[DFT-r2SCAN] Cr1 Rh3 (space group Pm-3m), (110) slab, terminated by half a layer of Rh, with CrRh beneath: Cr magnetic moment (topmost sites, within atomic spheres) = 3.06 μB
[DFT-r2SCAN] Cu2 O5 Pt1 (space group C2/c), (100) slab, O-terminated, with Cu beneath: O magnetic moment (topmost sites, within atomic spheres) = 0.38 μB
[DFT-r2SCAN] Ge5 Mn3 (space group P-4n2), (001) slab, terminated by half a layer of MnGe2, with Mn beneath: Mn magnetic moment (topmost sites, within atomic spheres) = 3.90 μB
[DFT-r2SCAN] Mo3 Si4 U2 (space group P2_1/c), (100) slab, Si-terminated, with U beneath: U magnetic moment (topmost sites, within atomic spheres) = 2.30 μB, Mo magnetic moment (topmost sites, within atomic spheres) = 0.08 μB
[r²SCAN+U] C2 Mn1 O6 Sr1 (space group R-3), (10-14) slab, O-terminated, with O and SrMnC2O2 beneath: Mn magnetic moment (topmost sites, within atomic spheres) = 4.22 μB
[DFT-r2SCAN] Ni5 Pt1 (space group C2/m), (010) slab, terminated by 2 Ni, with NiPt beneath: Ni magnetic moment (topmost sites, within atomic spheres) = 0.96 μB, Pt magnetic moment (topmost sites, within atomic spheres) = 0.32 μB
[r²SCAN+U] B5 Nd1 Ni1 O10 (space group P2_1/c), (10-2) slab, O-terminated, with Nd beneath (remark: 4f moments left out): Ni magnetic moment (topmost sites, within atomic spheres) = 1.69 μB
[DFT-r2SCAN] zircon-type TbCrO4, (101) slab, O-terminated, with CrO and O beneath (remark: 4f moments left out): Cr magnetic moment (topmost sites, within atomic spheres) = 0.03 μB
[DFT-r2SCAN] EuAuIn2 (space group Cmcm), (010) surface, ending in Eu over 2 In: Eu magnetic moment (topmost sites, within atomic spheres) = 6.91 μB
[DFT-r2SCAN] O12 Re1 Tm6 (space group R-3), (21-34) slab, terminated by O (out of O12 Re1 Tm6), with Tm6ReO11 (out of O12 Re1 Tm6) and O12 Re1 Tm6 beneath (remark: 4f moments left out): Re magnetic moment (topmost sites, within atomic spheres) = 0.00 μB